DFT results

According to rigid-ion Morse (force field), NiO in P3m1 has a conventional cell volume (10 atoms) of 118.8 Å³. According to LDA, Co2Sn3 in P-3m1 has a conventional cell volume of 84.38 Å³ and a number of atoms in the cell of 5. According to r²SCAN, WPt₄Cu₃ in I4/mmm has a conventional cell volume of 224.2 Å³, a number of formula units Z of 2 and a volume per atom of 14.01 Å³. At the MACE-MPA-0 (machine-learned potential) level, Ag2AlBZrO6 in R3m shows a conventional cell volume (hexagonal axes, Z = 3) of 436.3 Å³.